Simulation summary

Within r²SCAN+U, triclinic Ba2SrCr2O8 (P1) is found to have a mean electron mass of 13.00 electron masses.
monoclinic Sr2ScNbO6 (C2/m) was studied in DFT-r2SCAN, where its mean electron mass equals 0.81 electron masses.
orthorhombic ordered Sc0.5In0.5N (Cmmm) was studied in DFT (LDA), where its mean electron mass equals 0.22 electron masses.
hexagonal NaSnAs (P63mc) was studied in r²SCAN+D3(BJ), where its mean electron mass equals 0.26 electron masses.